monoclinic LiLu2TaO6 (lithium lutetium tantalum oxide) (P2_1/c) by MACE-MPA-0 (machine-learned potential) => lowest optical-branch frequency at the BZ center (negative for an imaginary mode) 49.35 cm⁻¹
LaCuH4 (P21/m) by r2SCAN => V/N 10.0 Å³ per atom
tetragonal Zr8Ta intermetallic (I4/mmm) by r2SCAN => maximum ρλ over the transport axes 8.44 ×10⁻¹⁶ Ω m²
monoclinic RbPuGeSe3 (P2_1/m) by r2SCAN+rVV10 => conduction-band effective mass along b 0.19 m_e, electron effective mass along [100] 2.1 m_e, effective electron mass along c* 21 m_e
cubic MnCr2Se2S2 (F-43m) by r2SCAN and HSE06 => position of the strongest infrared absorption band 293 cm⁻¹, IIR of the strongest band 1113 km/mol, total integrated IR intensity 1724 km/mol, ωLO,max 348 cm⁻¹
tetragonal Li2CdI4 (lithium cadmium iodide) (I-42m) by B3LYP+SOC (remark: without LO-TO splitting) => highest optical phonon frequency at Γ 254 cm⁻¹
Ni5V(PO4)6 (R3) by r2SCAN+U => E_hull 120 meV/atom, volumetric mass density 3.60 g cm⁻³
rhombohedral CsGeCl3 (R3m), (10-10) surface, ending in 2 Cl over CsGe, from the bulk band edges by HSE06 => surface EA 2.76 eV
iron(110)–rock salt-type titanium nitride (001) interface by r2SCAN+rVV10 => work of separation (WoS) 2.73 J m⁻², work of adhesion Wad (at most 2γ_metal) 2.73 J m⁻², wetting angle 92 °, interface spacing 2.09 Å
monoclinic Bi4(P2S6)3 (P2_1/c) by r2SCAN+rVV10 => hole mass 10° off the bc-plane normal 1.0 m_e, hole effective mass at 10° from the c axis 1.6 m_e, b-axis hole effective mass 1.7 m_e
monoclinic ZrF4 (zirconium fluoride) (P2_1/c), oxygen incorporated on the fluorine sublattice, crystallographic site 4e, x/a = 0.01, y/b = 0.04, z/c = 0.71 by DD-RSH-CAM => double donor level (+2/+1) above Ev 3.20 eV, double donor level (+2/+1) below Ec 7.99 eV, donor level (+1/0) above Ev 3.87 eV, donor ionization energy (+1/0) 7.32 eV, acceptor ionization energy (0/−1) 6.29 eV, acceptor level (0/−1) below Ec 4.89 eV
orthorhombic Nb6AlSn intermetallic (Amm2) by r2SCAN => stiffness matrix element C11 295 GPa, stiffness matrix element C12 142 GPa, stiffness matrix element C13 84.5 GPa, stiffness matrix element C22 234 GPa, stiffness matrix element C23 117 GPa, stiffness matrix element C33 282 GPa
monoclinic Y4In2O (yttrium indium oxide) (P2_1/m) by r2SCAN (remark: the magnetic order is undecided) => total magnetic moment per atom 0.04 μB/atom
monoclinic CeAg2HgCl8 (cerium silver mercury chloride) (P2/m) by r2SCAN+SOC => spin splitting of the valence band 0.00 meV, valence-band linear Rashba/Dresselhaus spin-splitting coefficient 0.00 eV Å, spin splitting ΔCB 0.00 meV, spin-splitting strength α in the conduction band 0.00 eV Å
orthorhombic LaCo2Si4 (lanthanum cobalt silicide) (Pnma) by r2SCAN => unscreened intraband plasma energy 2.49 eV, minimum Drude plasma frequency over polarization directions 1.36 eV, lowest-energy plasmon 16.49 eV, solar absorptance at zero transmittance 49 %, visible transmittance T_vis at a film thickness of 10 nm 20 %, hyperbolic spectral bandwidth Δ(ħω) 0.00 eV
C12H34Cl6O14Tb2 (P-1) by r2SCAN+rVV10 (remark: 4f levels left out) => E_hull 134 meV/atom, volumetric mass density 2.41 g cm⁻³
triclinic FeSc2SnO6 (iron scandium tin oxide) (P1) by r2SCAN+U shifted to the HSE06 gap => theoretical excess of the optical onset over the energy gap 0.68 eV, energy at which direct absorption first reaches 10 per micrometre 4.73 eV, direct absorption coefficient at 589 nm 0.00 per μm, photovoltaic efficiency limit of a 0.5 μm film from direct optical transitions 2.3 %
monoclinic Tl3Cu3Ta2S8 (thallium copper tantalum sulfide) (C2) by r2SCAN+rVV10 and r2SCAN => stiffness matrix element C46 -0.9 GPa
tetragonal Ta7Mo intermetallic (P4/mmm) by PBEsol => V/N 17.3 Å³ per atom
monoclinic CuFeAsO6 (C2/c), calculated at 600 K by r2SCAN+U => median speed of the phonons responsible for heat conduction along the hardest heat-flow direction 1.9 km s⁻¹, median lifetime of heat-carrying phonons along the direction of lowest thermal conductivity 4.4 ps
bilayer with WSeTe on top of tungsten diselenide by r2SCAN+rVV10 with HSE06 band edges (remark: this method failed a lab check: barrier for holes) => valence band offset (WSe2 relative to WSeTe) -0.539 eV
cubic AlIn3N4 (aluminum indium nitride) (Pm-3m) by LDA => formation enthalpy -0.24 eV per atom
orthorhombic ScHf3Co4 intermetallic (Pmmm) by r2SCAN => formation enthalpy -0.41 eV per atom
NaInHfF6 (P312), +3% biaxial strain in the (10-10) plane, other dimensions held by HSE06+BSE => electron–hole binding energy of the lowest direct excitonic state 1.344 eV, spectral position of the lowest-energy bright exciton 4.406 eV, 589 nm refractive index with excitonic contributions included 1.722